the lithium zirconium molybdenum oxide Li2ZrMoO6 (#146) was studied in MACE-MPA-0 (machine-learned potential), where its unit cell volume (hexagonal axes) equals 337.8 Å³ and its number of formula units Z equals 3. the francium potassium fluoride FrKF2 (#166) was studied in DFT-PBEsol, where its unit cell volume (hexagonal axes, Z = 3) equals 279.2 Å³. Within DFT-PBEsol, LaSiGeTaO8 (#119) is found to have a cell volume V (24 atoms) of 291.3 Å³. Within DFT (r2SCAN), SrCaBr2 (R-3m) is found to have a unit-cell volume (hexagonal axes) of 487.5 Å³ and a number of atoms in the cell of 12. the niobium indium silicide Nb12In3Si (#47) was studied in DFT (r2SCAN), where its unit-cell volume (16 atoms) equals 291.0 Å³. Within r2SCAN+rVV10, the potassium antimonide K2Sb (#166) is found to have a unit cell volume (hexagonal axes, Z = 6) of 712.1 Å³ and a volume per atom of 39.56 Å³. Within CHGNet 0.3.0 (machine-learned potential), the Mn-Au compound MnAu4 (#12) (remark: not the ground state) is found to have a volume of the conventional unit cell of 173.9 Å³, a number of atoms in the cell of 10 and a volume per atom of 17.39 Å³. Within DFT (r2SCAN), Ca3Au3Ga (C2/m) is found to have a volume of the unit cell of 670.0 Å³, a number of formula units Z of 4 and a volume per atom of 23.93 Å³. Within DFT-PBEsol, the Sr-Mg-Ag compound SrMgAg (#139) is found to have a volume of the unit cell of 331.3 Å³ and a number of formula units Z of 4. Within DFT (r2SCAN), Fe5Si (P4/mmm) is found to have a conventional cell volume (6 atoms) of 69.17 Å³ and a volume per atom of 11.53 Å³. Within DFT-PBEsol, Ge (Ia-3) is found to have a unit-cell volume (16 atoms) of 335.6 Å³. Within PET-OMat-S (machine-learned potential), the europium sulfide EuS2 (#14) is found to have a unit-cell volume of 269.4 Å³ and a number of formula units Z of 4. Within r2SCAN+rVV10, the sodium tin selenide Na2Sn2Se3 (#164) is found to have a unit cell volume of 185.4 Å³ and a number of formula units Z of 1. Within DFT (r2SCAN), the cesium mercury fluoride Cs3Hg2F9 (#164) is found to have a volume of the unit cell of 284.3 Å³ and a number of formula units Z of 1. Within DFT (r2SCAN), Ba2Ga2TaNbO10 (#2) is found to have a cell volume of 228.8 Å³ and a number of atoms in the cell of 16. the tantalum tungsten sulfide TaWS4 (#187) was studied in HSE06+D3(BJ), where its unit-cell volume (6 atoms) equals 103.8 Å³.